First-principles data

## MnFePt2 (Pmmm)
PBEsol results
cell volume (4 atoms): 54.34 Å³

## Ge₂Si (P3m1, #156)
r²SCAN results
cell volume: 261.5 Å³
number of atoms in the cell: 12
volume per atom: 21.79 Å³